## Y4N2STe2 (No. 12)
HSE06 results
shortest Y–X distance (X in the first shell): 2.130 Å
distance from yttrium to the furthest atom in its first coordination sphere: 2.334 Å